Calculated properties

## Ca2MgS3 (space group Cc)
GGA-PBEsol results
volume: 27.4 Å³/atom